Calculated properties

a learned potential (on structures that it relaxed and DFT didn't) predicts that ordered In1.5Al0.5O3 in #206 (ion: Cu, by: interstitial, directions: 1) has a ML-potential diffusion barrier for interstitial copper along the most favourable path of 0.827 eV.